Calculated properties

[HSE06] NbCrMo4 [Cmmm]: unit cell volume (Z = 2) = 181.1 Å³, volume per atom = 15.09 Å³
[r2SCAN] Y5Cu2 [C2/c]: cell volume V (28 atoms) = 747.0 Å³
[r²SCAN+D3(BJ)-ATM] YZn2Ga [P63/mmc]: unit cell volume (Z = 2) = 145.9 Å³
[CHGNet 0.3.0 (machine-learned potential)] Fe2GeO4 (iron(II) orthogermanate) [Fd-3m]: volume of the unit cell (Z = 8) = 619.2 Å³
[PBEsol] CuAlS2 (copper aluminum sulfide) [P63/mmc]: unit cell volume (Z = 2) = 145.9 Å³
[r2SCAN] In4Ga2As3Sb3 [C2]: volume of the conventional unit cell (Z = 2) = 709.1 Å³, volume per atom = 29.55 Å³
[r²SCAN+rVV10] AlAtBr6 [P21]: unit-cell volume (Z = 2) = 545.6 Å³
[LDA+U] Hf2TiO6 [C2/m]: cell volume = 237.3 Å³, number of atoms in the cell = 18
[r²SCAN+rVV10] Sr3GaP3 [Pnma]: unit-cell volume (Z = 4) = 728.3 Å³
[r2SCAN] Zn5S3SeTe [Imm2]: unit cell volume = 436.5 Å³, number of formula units Z = 2, volume per atom = 21.83 Å³
[SevenNet-0 (machine-learned potential)] pyrite-type platinum dibismuthide [Pa-3]: unit cell volume = 319.3 Å³, number of atoms in the cell = 12
[r2SCAN] WN (tungsten mononitride) [P63mc]: cell volume (Z = 2) = 46.71 Å³